Cd$_{7}$S$_{4}$Se$_{3}$ (R3m); PBEsol; unit-cell volume (hexagonal axes, Z = 3): 1097 Å³
TaWN2 (P-6m2); r2SCAN; unit-cell volume (Z = 1): 41.88 Å³; volume per atom: 10.47 Å³
Zn3SSeTe (Imm2); PET-OMat-S (machine-learned potential); unit-cell volume (Z = 2): 291.7 Å³; volume per atom: 24.31 Å³
Li$_{2}$BeZnSb$_{2}$ (P$\bar{4}$m2); r2SCAN; unit-cell volume: 118.7 Å³; number of atoms in the cell: 6